Simulation summary

super-Cmcm InSb was studied in r2SCAN, where its Δ_SC equals 0.65 meV, its relative spread of the superconducting gap equals 24 %, its London magnetic penetration depth equals 43 nm, its superconducting coherence length equals 180 nm, its renormalized Sommerfeld coefficient γ_0(1 + λ_ep) equals 3.6 mJ/(K² mol of formula units) and its spin-summed Fermi-level DOS equals 0.40 per eV per atom.